{"formula": "WMo3S8", "sg": "P-6m2", "case": "at 300 kelvin", "xc": "r2SCAN+rVV10", "phonon thermal conductivity [W m⁻¹ K⁻¹]": 86, "isotopically pure lattice thermal conductivity [W m⁻¹ K⁻¹]": 110, "lattice thermal conductivity at a grain size of 100 nm [W m⁻¹ K⁻¹]": 28, "lattice contribution to the thermal diffusivity [mm²/s]": 45, "isochoric heat capacity Cv [MJ/(m³ K)]": 1.92, "C_v-weighted anharmonic phonon linewidth as % of frequency": 0.17}
{"formula": "CuRuTeO6", "sg": "C2/c", "case": "at 600 kelvin", "xc": "r²SCAN", "κ_ph ∥ a [W m⁻¹ K⁻¹]": 3.0, "phonon thermal conductivity along b [W m⁻¹ K⁻¹]": 3.1, "lattice thermal conductivity κ_l in the c direction [W m⁻¹ K⁻¹]": 1.8}
{"formula": "Ni2Ge3O8", "sg": "C2/m", "case": "at 600 kelvin", "xc": "r2SCAN+U", "κ_ph ∥ a [W m⁻¹ K⁻¹]": 6.2, "phonon thermal conductivity along b [W m⁻¹ K⁻¹]": 8.8, "lattice thermal conductivity κ_l in the c direction [W m⁻¹ K⁻¹]": 10}
{"formula": "tellurium pentoxide", "sg": "P21", "case": "at 600 kelvin", "xc": "r²SCAN", "phonon thermal conductivity [W m⁻¹ K⁻¹]": 3.0, "isotopically pure lattice thermal conductivity [W m⁻¹ K⁻¹]": 3.0, "lattice thermal conductivity at a grain size of 100 nm [W m⁻¹ K⁻¹]": 2.4, "lattice contribution to the thermal diffusivity [mm²/s]": 1.1, "isochoric heat capacity Cv [MJ/(m³ K)]": 2.66, "C_v-weighted anharmonic phonon linewidth as % of frequency": 3.5}
{"formula": "BOYS", "sg": "R-3", "case": "at 300 kelvin", "xc": "r²SCAN", "phonon thermal conductivity [W m⁻¹ K⁻¹]": 1.1, "isotopically pure lattice thermal conductivity [W m⁻¹ K⁻¹]": 1.1, "lattice thermal conductivity at a grain size of 100 nm [W m⁻¹ K⁻¹]": 1.0, "lattice contribution to the thermal diffusivity [mm²/s]": 0.50, "isochoric heat capacity Cv [MJ/(m³ K)]": 2.20, "C_v-weighted anharmonic phonon linewidth as % of frequency": 5.4, "experiment": "thermal conductivity = 1.4 W/(m K) (undoped host)"}
{"formula": "BaMg3(CO3)4", "sg": "R32", "case": "at 600 K", "xc": "r²SCAN", "κ_ph ∥ a [W m⁻¹ K⁻¹]": 1.7, "phonon thermal conductivity along b [W m⁻¹ K⁻¹]": 1.7, "lattice thermal conductivity κ_l in the c direction [W m⁻¹ K⁻¹]": 1.2}
{"formula": "Ti3NbN4", "sg": "Pm-3m", "case": "at 600 K", "xc": "r²SCAN", "remark": "metallic, and in good metals electrons carry most of the heat; by r2SCAN, their part is 28 W/(m K) at 300 K; the lattice part leaves out scattering by electrons, so may be too high", "phonon thermal conductivity [W m⁻¹ K⁻¹]": 15, "isotopically pure lattice thermal conductivity [W m⁻¹ K⁻¹]": 15, "lattice thermal conductivity at a grain size of 100 nm [W m⁻¹ K⁻¹]": 9.2, "lattice contribution to the thermal diffusivity [mm²/s]": 3.7, "isochoric heat capacity Cv [MJ/(m³ K)]": 3.90, "C_v-weighted anharmonic phonon linewidth as % of frequency": 2.1}
{"formula": "Zn3BeS4", "sg": "I-42m", "case": "at 600 K", "xc": "r²SCAN", "phonon thermal conductivity [W m⁻¹ K⁻¹]": 8.2, "isotopically pure lattice thermal conductivity [W m⁻¹ K⁻¹]": 8.4, "lattice thermal conductivity at a grain size of 100 nm [W m⁻¹ K⁻¹]": 3.9, "lattice contribution to the thermal diffusivity [mm²/s]": 3.7, "isochoric heat capacity Cv [MJ/(m³ K)]": 2.19, "C_v-weighted anharmonic phonon linewidth as % of frequency": 2.0}
{"formula": "paramelaconite (Cu4O3)", "case": "at 600 kelvin", "xc": "r²SCAN", "phonon thermal conductivity [W m⁻¹ K⁻¹]": 6.6, "isotopically pure lattice thermal conductivity [W m⁻¹ K⁻¹]": 6.7, "lattice thermal conductivity at a grain size of 100 nm [W m⁻¹ K⁻¹]": 5.1, "lattice contribution to the thermal diffusivity [mm²/s]": 2.0, "isochoric heat capacity Cv [MJ/(m³ K)]": 3.29, "C_v-weighted anharmonic phonon linewidth as % of frequency": 2.9}
{"formula": "MnSc2Se2S2", "sg": "Cm", "case": "at 600 K", "xc": "r²SCAN", "κ_ph ∥ a [W m⁻¹ K⁻¹]": 1.0, "phonon thermal conductivity along b [W m⁻¹ K⁻¹]": 1.9, "lattice thermal conductivity κ_l in the c direction [W m⁻¹ K⁻¹]": 1.2}
{"formula": "ZrNBr", "sg": "R-3m", "case": "at 300 K", "xc": "r2SCAN+rVV10", "phonon thermal conductivity [W m⁻¹ K⁻¹]": 13, "isotopically pure lattice thermal conductivity [W m⁻¹ K⁻¹]": 14, "lattice thermal conductivity at a grain size of 100 nm [W m⁻¹ K⁻¹]": 8.4, "lattice contribution to the thermal diffusivity [mm²/s]": 7.4, "isochoric heat capacity Cv [MJ/(m³ K)]": 1.82, "C_v-weighted anharmonic phonon linewidth as % of frequency": 0.97}
{"formula": "Pd3P2Se6S2", "sg": "P-3m1", "case": "at 600 kelvin", "xc": "r2SCAN+rVV10", "phonon thermal conductivity [W m⁻¹ K⁻¹]": 0.82, "isotopically pure lattice thermal conductivity [W m⁻¹ K⁻¹]": 0.83, "lattice thermal conductivity at a grain size of 100 nm [W m⁻¹ K⁻¹]": 0.67, "lattice contribution to the thermal diffusivity [mm²/s]": 0.51, "isochoric heat capacity Cv [MJ/(m³ K)]": 1.61, "C_v-weighted anharmonic phonon linewidth as % of frequency": 3.0}